Calculated properties

Calculations on rhombohedral Al4C3 (R-3m, #166) with r²SCAN yield a mass-specific heat capacity at 300 K of 0.808 J/g·K.
With r²SCAN, we obtain for pyrite-type MgO2 a mass-specific heat capacity at 300 K of 0.963 J/g·K.